First-principles data

Within HSE06, orthorhombic Cd2SSe (Cccm) is found to have a unit cell volume of 693.0 Å³ and a number of formula units Z of 8.
Within SevenNet-0 (machine-learned potential), hexagonal LaPd4Zn (P-6m2) is found to have a unit cell volume (Z = 1) of 113.0 Å³.
K2NiF4-type Sr2RuO4 was studied in revPBE, where its unit cell volume equals 198.8 Å³ and its number of atoms in the cell equals 14.
tetragonal RbMgNaTe2 (I-4m2) was studied in AM05, where its unit cell volume (Z = 2) equals 353.3 Å³.
orthorhombic Re2NiSn3 (Cmmm) was studied in r²SCAN, where its unit cell volume equals 232.1 Å³, its number of formula units Z equals 2 and its volume per atom equals 19.34 Å³.
monoclinic HfZrCl8 (P2) was studied in PBE+D3(BJ) (remark: doubtful), where its unit cell volume equals 272.6 Å³, its number of formula units Z equals 1 and its volume per atom equals 27.26 Å³.
Li5AgSb2O8 (P-4) was studied in HSE06, where its unit cell volume equals 192.4 Å³ and its number of atoms in the cell equals 16.
Within PBEsol, monoclinic Ba2Ca2Cd2AsPBi2 (Cm) is found to have a unit cell volume of 601.9 Å³ and a number of formula units Z of 2.
Within r²SCAN, orthorhombic Y3Cu (Pnma) is found to have a unit cell volume (Z = 4) of 442.1 Å³.
Within r²SCAN+D3(BJ), tetragonal Zr5RuAl4 (P4/mmm) is found to have a unit cell volume of 186.9 Å³ and a number of atoms in the cell of 10.
Cs2ZnGe3Se8 (P212121) was studied in r²SCAN-L, where its unit cell volume equals 1767 Å³ and its number of atoms in the cell equals 56.
rhombohedral CdCl2 (R-3m) was studied in r²SCAN+D3(BJ), where its unit cell volume (hexagonal axes) equals 222.1 Å³ and its number of formula units Z equals 3.
cubic MnRhPtAl (F-43m) was studied in PBEsol, where its unit cell volume equals 220.2 Å³, its number of formula units Z equals 4 and its volume per atom equals 13.76 Å³.
Within WC, cubic Nb6FeRh (Pm-3) is found to have a unit cell volume (Z = 1) of 130.4 Å³.
hexagonal Be3TiN3 (P-6m2) was studied in r²SCAN+rVV10, where its unit cell volume equals 52.92 Å³ and its number of formula units Z equals 1.
Within r²SCAN, spinel MgSc2S4 is found to have a unit cell volume of 1212 Å³ and a number of atoms in the cell of 56.